Calculated properties

[PET-MAD-S 1.6 (machine-learned potential)] ordered HgS0.4Se0.6 [No. 44]: lowest optical phonon frequency at Γ (imaginary shown as negative) = 20.19 cm^-1
[MACE-MPA-0 (machine-learned potential)] Al4InPSb4 [No. 160]: lowest optical phonon frequency at Γ (imaginary shown as negative) = 31.06 cm^-1
[GGA-PBEsol] TiVW2N2 (titanium vanadium tungsten nitride) [No. 44]: lowest optical phonon frequency at Γ (imaginary shown as negative) = 144.4 cm^-1, e-ph coupling constant = 0.453, electronic MFP λ_e (T = 300 K) = 4.583 nm
[PET-OMat-S (machine-learned potential)] NaHgSb (sodium mercury antimonide) [No. 129]: lowest optical phonon frequency at Γ (imaginary shown as negative) = 37.84 cm^-1
[GGA-PBEsol] Ra2MgF6 (radium magnesium fluoride) [No. 139]: lowest optical phonon frequency at Γ (imaginary shown as negative) = 61.41 cm^-1
[HSE] Ta-Mg compound Ta3Mg [No. 123]: lowest optical phonon frequency at Γ (imaginary shown as negative) = 100.7 cm^-1
[PET-OMat-S (machine-learned potential)] CaAuAl4Ge2 (calcium gold aluminum germanide) [No. 166]: lowest optical phonon frequency at Γ (imaginary shown as negative) = 48.45 cm^-1
[PET-MAD-S 1.6 (machine-learned potential)] In2Al5As7 (indium aluminum arsenide) [No. 160]: lowest optical phonon frequency at Γ (imaginary shown as negative) = 30.87 cm^-1, directionally averaged lattice thermal conductivity κ_L at 300 K = 23.53 W/(m·K), lattice thermal conductivity perpendicular to the c axis at 300 K = 28.59 W/(m·K), lattice thermal conductivity κ_L along c at 300 K = 13.39 W/(m·K), Tr(κ_L)/3 at 300 K with zero isotopic mass variance = 23.55 W/(m·K)
[PET-OMat-S (machine-learned potential)] Mn2Fe3Ge (manganese iron germanide) [No. 194]: lowest optical phonon frequency at Γ (imaginary shown as negative) = 70.43 cm^-1
[GGA-PBEsol] AlLiO8Se2 [No. 12]: lowest optical phonon frequency at Γ (imaginary shown as negative) = 104.8 cm^-1, direction-averaged optical dielectric constant = 3.086, long-wavelength refractive index n_∞ averaged over polarisation directions = 1.757
[GGA-PBEsol] PbCdSn2S4 [P2/m]: lowest optical phonon frequency at Γ (imaginary shown as negative) = 34.81 cm^-1
[GGA-PBEsol] Hf2ZrTiN4 (hafnium zirconium titanium nitride) [No. 99]: lowest optical phonon frequency at Γ (imaginary shown as negative) = 115.1 cm^-1
[PET-OMat-S (machine-learned potential)] W-Mn-Pt compound WMn2Pt [No. 123], +0.8% uniaxial strain parallel to [110]: lowest optical phonon frequency at Γ (imaginary shown as negative) = 103.0 cm^-1
[HSE] MoN [P63/mmc]: lowest optical phonon frequency at Γ (imaginary shown as negative) = 124.5 cm^-1
[GGA-PBEsol] AlB2-type uranium disilicide: lowest optical phonon frequency at Γ (imaginary shown as negative) = 183.8 cm^-1
[r²SCAN] RbKCa2P2 (rubidium potassium calcium phosphide) [No. 99], with the lattice vectors of RbKCa2As2: lowest optical phonon frequency at Γ (imaginary shown as negative) = 43.30 cm^-1